Formula; Space group; Case; Method; (2-/1-) double acceptor level above the valence band [eV]; (2-/1-) double acceptor level below the conduction band [eV]; (3-/2-) triple acceptor level above the valence band [eV]; (3-/2-) triple acceptor level below the conduction band [eV]
scheelite LuNbO4; I41/a; Mn on Nb's site; hybrid DFT (HSE06); 2.62; 2.73; 2.99; 2.36